DFT results

With MACE-MPA-0 (machine-learned potential), we obtain for InSbSe$_2$ (No. 140) a conventional cell volume of 472.0 Å³ and a number of atoms in the cell of 16.